First-principles data

When Ni2RhGa (space group P4/mmm, no. 123) is calculated with r²SCAN+SOC, the spin magnetization μ₀M is 0.33 T. When Hf2MnPd9 (space group P4/mmm) is calculated with r²SCAN+SOC, the spin magnetization μ₀M is 0.27 T.